Simulation summary

Formula	Space group	Functional	Mean bond length at the Hf site for 6-fold coordination [Å]	Mean bond length at the Zr site for 6-fold coordination [Å]
HfZrTiS2Se4	Cm	r²SCAN+D3(BJ)	2.595	2.615